Crystal & Symmetry & Functional & Result \\
\hline
rhombohedral Sn$_2$BaP$_2$ & R-3m, #166 & Boltzmann equation in the hybrid HSE06+D3 & relative coherence contribution to the lattice thermal conductivity at 300 K (BTE, HSE06) 1.18 %; average phonon linewidth as a percentage of frequency at 300 K from a BTE calculation at the HSE06 level 0.59 % \\
monoclinic ScKSi$_2$O$_6$ & C2/c, #15 & Boltzmann equation in the hybrid HSE06 & relative coherence contribution to the lattice thermal conductivity at 300 K (BTE, HSE06) 6.00 %; lattice thermal conductivity anisotropy ratio κ$_{max}$/κ$_{min}$ at 300 K (BTE, HSE06) 1.53; lowest directional lattice thermal conductivity at 300 K from the Boltzmann transport equation with HSE06 6.04 W/m·K; average phonon linewidth as a percentage of frequency at 300 K from a BTE calculation at the HSE06 level 1.20 %; average lattice thermal conductivity at 300 K (HSE06) 7.31 W/m·K \\
monoclinic CrLaSbO$_6$ & Cc, #9 & Boltzmann equation in the hybrid HSE06 & relative coherence contribution to the lattice thermal conductivity at 300 K (BTE, HSE06) 8.84 %; HSE06 average phonon linewidth-to-frequency ratio at 300 K 2.0 % \\
BaMgPt2O6 & Cmcm & Boltzmann equation in the hybrid HSE06 & relative coherence contribution to the lattice thermal conductivity at 300 K (BTE, HSE06) 0.95 %; κ$_L$,max/κ$_L$,min (HSE06, 300 K) 4.4; smallest principal value of the lattice thermal conductivity tensor at 300 K (HSE06) 4.18 W/m·K; HSE06 average phonon linewidth-to-frequency ratio at 300 K 0.9 %; average κ$_L$ at 300 K (HSE06, BTE) 13.72 W/m·K \\